| compound | space group | functional | result |
|---|---|---|---|
| SrCaSn | P6₃/mmc, hexagonal | DFT-r2SCAN | modulus of the calcium nuclear quadrupole coupling e²Qq/h 2.52 MHz; highest NQR transition frequency for Ca 0.540 MHz; principal EFG component Vzz at the Sn site 8.07 ×10²¹ V/m²; EFG asymmetry parameter η at the Sn site 0.00 |
| GdTcRhSi₂ | I-4m2, tetragonal | DFT-r2SCAN | modulus of the technetium nuclear quadrupole coupling e²Qq/h 20.7 MHz; highest NQR transition frequency for Tc 3.46 MHz; principal EFG component Vzz at the Rh site 6.82 ×10²¹ V/m²; EFG asymmetry parameter η at the Rh site 0.00; principal EFG component Vzz at the Si site -2.62 ×10²¹ V/m²; EFG asymmetry parameter η at the Si site 0.81 |
| Y5Co2Al2 | Pbam | DFT-r2SCAN | modulus of the aluminum nuclear quadrupole coupling e²Qq/h 4.06 MHz; highest NQR transition frequency for Al 1.18 MHz |
| Sc5Mg2Pd2In | P4/mbm | DFT-r2SCAN | modulus of the palladium nuclear quadrupole coupling e²Qq/h 149 MHz; highest NQR transition frequency for Pd 44.7 MHz; principal EFG component Vzz at the In site 8.05 ×10²¹ V/m²; EFG asymmetry parameter η at the In site 0.00; modulus of the indium nuclear quadrupole coupling e²Qq/h 150 MHz; highest NQR transition frequency for In 25.0 MHz |
| CsSmGeSe4 | P212121 | r2SCAN+rVV10 | modulus of the germanium nuclear quadrupole coupling e²Qq/h 10.5 MHz; highest NQR transition frequency for Ge 1.65 MHz |
| RbLiBe2Cl6 | R-3 | r2SCAN+rVV10 | modulus of the lithium nuclear quadrupole coupling e²Qq/h 0.011 MHz; highest NQR transition frequency for Li 0.005 MHz; principal EFG component Vzz at the Be site 0.98 ×10²¹ V/m²; EFG asymmetry parameter η at the Be site 0.00; modulus of the beryllium nuclear quadrupole coupling e²Qq/h 1.26 MHz; highest NQR transition frequency for Be 0.630 MHz |
| MnAu₃Ga | Cmcm, orthorhombic | DFT-r2SCAN | modulus of the gallium nuclear quadrupole coupling e²Qq/h 4.56 MHz; highest NQR transition frequency for Ga 2.39 MHz |
| KAg₂TaSe₄ | Ama2, orthorhombic | r2SCAN+rVV10 | modulus of the tantalum nuclear quadrupole coupling e²Qq/h 345 MHz; highest NQR transition frequency for Ta 73.9 MHz |